With HSE06, we obtain for Te replacing Al in glassy O0.6Al0.4 (mean over sites) (remark: this method failed its lab check; a learned potential made the glass) an ε(3+/1+) − Ev of 0.65 eV and an Ec − ε(3+/1+) of 4.82 eV. With r²SCAN with HSE06 band edges, we obtain for Dy replacing Zr in triclinic Hf3ZrO8 (hafnium zirconium oxide) in P-1 (remark: 4f levels left out) an acceptor ionization energy (0/1−) of 0.76 eV and an Ec − ε(0/1−) of 4.75 eV. Calculations on Se replacing I in rhombohedral I3Sb with r²SCAN+rVV10 with HSE06 band edges (remark: further charges may be stable) yield an ε(2+/1−) − Ev of 0.19 eV and an Ec − ε(2+/1−) of 2.42 eV. With HSE06, we obtain for a Ba vacancy in tetragonal As2BaGe2 in P4_2mc (site 2a at 0 0 0) an acceptor ionization energy (0/1−) of 0.00 eV, an Ec − ε(0/1−) of 0.70 eV, an ε(1−/2−) − Ev of 0.04 eV and an Ec − ε(1−/2−) of 0.66 eV.